Computed values

Task: estimate the r2SCAN result for skutterudite IrP₃.
Answer: G 128 GPa, Young's modulus 311 GPa, Poisson's ratio 0.22, mass density 7.28 g cm⁻³, bulk modulus (K) 183 GPa and AU 0.00
Experiment gives it a density of 7.36 g/cm³ (skutterudite, 298 K, X-ray density).

Task: estimate the r2SCAN result for NaCaCrVO4 (P2/m).
Answer: G 93 GPa and Young's modulus 230 GPa

Q: What does r2SCAN+U give for AlCr₄SiS₈ (P2₁)?
A: The G is 28 GPa and the Young's modulus is 72 GPa.

Q: What does r2SCAN give for MgRh2Ge (Fm-3m)?
A: The G is 79.5 GPa, the Young's modulus is 208 GPa, the Poisson's ratio is 0.31, the mass density is 9.07 g cm⁻³, the bulk modulus (K) is 183 GPa and the AU is 0.01.

Q: What does r2SCAN+rVV10 give for Sn₄Bi₂Sb (R3̄m)?
A: The G is 26.9 GPa, the Young's modulus is 67.8 GPa, the Poisson's ratio is 0.26, the mass density is 7.97 g cm⁻³, the bulk modulus (K) is 47.0 GPa and the AU is 1.5.

Task: estimate the r2SCAN result for LiV₂N₃ (Cmcm).
Answer: G 73 GPa and Young's modulus 181 GPa

Q: What does r2SCAN give for Sr3La2N4 (C2/m)?
A: The G is 28.9 GPa, the Young's modulus is 72.6 GPa, the Poisson's ratio is 0.26, the mass density is 5.09 g cm⁻³, the bulk modulus (K) is 45.4 GPa and the AU is 1.1.

Task: estimate the r2SCAN result for I₂O₅ (P2₁/c).
Answer: G 17.6 GPa, Young's modulus 42.8 GPa, Poisson's ratio 0.22, mass density 5.04 g cm⁻³, bulk modulus (K) 24.1 GPa and AU 0.53
In the lab, it shows a density of 4.98 g/cm³ (298 K).